Calculated properties

r²SCAN+rVV10 predicts that tetragonal BaAuTe2 (space group I-42d) has a formation energy of -0.99 eV/atom.

r²SCAN+rVV10 with HSE06 band edges gives the P6_3/mmc Co(0001)/P6_3/mmc WS2(0001) interface (remark: this method failed a lab check: a barrier's change between two metals on one substrate) an electron barrier of 0.65 eV and a hole barrier of 0.86 eV.

DFT (r2SCAN) gives hexagonal Ca5Ag3 (space group P6_3/mcm) a nearest neighbours (Ca–Ag) of 3.13 Å.

hybrid DFT (HSE06) gives S substituting for As (next to 4 Ga) in Ga5Al3N6As2 (space group P3m1) (1 in 6) a density of states within about 0.4 eV of the Fermi level of 0.055 states/eV per atom.